formula, symmetry, method, result, experimental value
rock-salt MgSe, Fm-3m, HSE06, calculated E_gap 2.7 eV, "MgSe (zinc blende, F-43m): band gap = 4.05 eV (300 K)"
gallium aluminum phosphide GaAlP2, No. 115, PBEsol, static dielectric constant ε0 12, -
CGeTi2 MAX phase, No. 194, PBEsol, DOS within ~0.2 eV of EF 0.396 states/eV per atom, -
ThRh2Si2, I4/mmm, r2SCAN, bulk modulus K 177 GPa, -